First-principles data

formula	symmetry	theory	cohesive energy with SOC [eV per atom]
K$_5$TaO$_5$	C2/c	DFT-r2SCAN	4.49